Computed values

Compound	Space group	Theory	Remark	Result
Rb3NaPa2Te6	C2/m	r2SCAN+rVV10	-	unit cell volume 923.0 Å³; number of atoms in the cell 24
TiZrSr2O6	P4mm	rigid-ion Morse (force field)	doubtful	cell volume V 133.2 Å³; number of formula units Z 1; volume per atom 13.32 Å³
fluorite-type chromium dioxide	-	PBEsol	-	volume of the conventional unit cell (12 atoms) 100.8 Å³; volume per atom 8.401 Å³
GeNbO4	Cc	r2SCAN	-	unit cell volume (48 atoms) 616.8 Å³
CuFe2Ti3(PO4)6	P1	r2SCAN+U	-	conventional cell volume 437.8 Å³; number of formula units Z 1
Zr2N	P42/mnm	PBEsol	-	unit cell volume (6 atoms) 94.32 Å³
Zn2SSe	I-42m	MACE-MPA-0+D3(BJ) (machine-learned potential)	-	unit cell volume 675.0 Å³; number of formula units Z 8
GaS (gallium(II) sulfide)	R-3m	LDA	-	conventional cell volume (hexagonal axes) 246.6 Å³; number of formula units Z 6
AlAu	P4/nmm	PET-OMAD-S (machine-learned potential)	-	volume of the conventional unit cell 65.54 Å³; number of atoms in the cell 4; volume per atom 16.39 Å³
Li3Co2NiO6	C2/m	PET-OMat-S (machine-learned potential)	-	unit cell volume (Z = 2) 200.7 Å³
Cs2NbVBr6	Pmm2	r2SCAN+U+rVV10	-	unit cell volume 619.0 Å³; number of atoms in the cell 20
AlZr2O	P63/mmc	HSE06	-	unit-cell volume (8 atoms) 126.8 Å³; volume per atom 15.84 Å³
NbRu5Si4	P4/mmm	PBEsol	-	unit cell volume 129.1 Å³; number of atoms in the cell 10; volume per atom 12.91 Å³
MgB2	Cmmm	r2SCAN	-	volume of the unit cell 57.07 Å³; number of atoms in the cell 6
Cd2SSe	R3m	vdW-DF	-	unit cell volume (hexagonal axes) 1430 Å³; number of formula units Z 12
CsSnI2Br perovskite	P4/mmm	r2SCAN	-	volume of the unit cell 227.4 Å³; number of atoms in the cell 5